Simulation summary

tetragonal Th₂O₃Te (P4/nmm, no. 129), compare: mixture by PBEsol against the same mixture relaxed again -> formation energy with respect to competing phases (PBEsol) 13 meV/atom